Calculated properties

| compound | space group | theory | result |
|---|---|---|---|
| C6Na3S | Immm, orthorhombic | PBEsol | volume of the unit cell 506.8 Å³; number of atoms in the cell 40 |
| cubic BaO3Zr | - | PBEsol | volume of the unit cell (5 atoms) 73.29 Å³ |
| Cu3O5Sn2 | P1, triclinic | r²SCAN+rVV10 | volume of the unit cell 949.6 Å³; number of formula units Z 8 |
| HfS4Se2Zr2 | Cm, monoclinic | rVV10 | volume of the unit cell 432.3 Å³; number of atoms in the cell 18; volume per atom 24.02 Å³ |
| CdHg4STe4 | Imm2 | PET-OMat-S (machine-learned potential) | volume of the unit cell 692.6 Å³; number of formula units Z 2 |
| Pt4Au | C2/m | EAM (force field) | volume of the unit cell 155.1 Å³; number of formula units Z 2; volume per atom 15.51 Å³ |
| LaNbO6Ti | P-31c, trigonal | TM | volume of the unit cell (Z = 2) 243.1 Å³ |
| C2CrLa | P4/nmm, tetragonal | r2SCAN | volume of the unit cell (Z = 2) 117.0 Å³ |
| Al2CTi6 | P4/mmm, tetragonal | HSE06 | volume of the unit cell 137.4 Å³; number of atoms in the cell 9 |
| CaH3Rh | Pm-3m, cubic | PBEsol | volume of the unit cell 47.25 Å³; number of formula units Z 1; volume per atom 9.450 Å³ |
| AlInO3 | C2/m, monoclinic | PBE | volume of the unit cell 244.3 Å³; number of formula units Z 4 |
| Cl6CsInLiRb | R3m, rhombohedral | vdW-DF | volume of the unit cell (hexagonal axes) 1794 Å³; number of atoms in the cell 60; volume per atom 29.89 Å³ |
| Na2S | Pnma, orthorhombic | PBEsol+D3(BJ) | volume of the unit cell 235.1 Å³; number of formula units Z 4 |
| Ag3I4Na | P-43m, cubic | RPBE | volume of the unit cell 335.3 Å³; number of formula units Z 1 |
| O12PbSn5 | Cmmm, orthorhombic | r²SCAN+rVV10 | volume of the unit cell 442.8 Å³; number of atoms in the cell 36 |
| Ga4BAs5 | I-4m2 | r²SCAN+D4 | volume of the unit cell 411.0 Å³; number of atoms in the cell 20 |
| ZrGe2 | P6222 | PET-OMAD-S (machine-learned potential) | volume of the unit cell 159.0 Å³; number of atoms in the cell 9 |
| Li2O | P42/mnm | PET-MAD-S 1.6 (machine-learned potential) | volume of the unit cell (Z = 2) 56.11 Å³ |
| Co3Li7O10 | C2/m, monoclinic | r²SCAN+U | volume of the unit cell (Z = 2) 321.6 Å³; volume per atom 8.040 Å³ |
| Li2NaPb | Fm-3m, cubic | MACE-MPA-0 (machine-learned potential) | volume of the unit cell 353.4 Å³; number of atoms in the cell 16 |
| cubic KBH4 | F-43m | PET-MAD-S 1.6 (machine-learned potential) | volume of the unit cell 288.3 Å³; number of atoms in the cell 24; volume per atom 12.01 Å³ |
| Cu4MgY3 | R-3m, rhombohedral | r2SCAN | volume of the unit cell (hexagonal axes) 468.7 Å³; number of atoms in the cell 24; volume per atom 19.53 Å³ |
| HgTe8Zn7 | Pm, monoclinic | PET-OMat-S+D3(BJ) (machine-learned potential) | volume of the unit cell 464.1 Å³; number of formula units Z 1 |
| Ta3Zn | Pm-3n, cubic | PET-OMat-S (machine-learned potential) | volume of the unit cell 139.1 Å³; number of atoms in the cell 8; volume per atom 17.39 Å³ |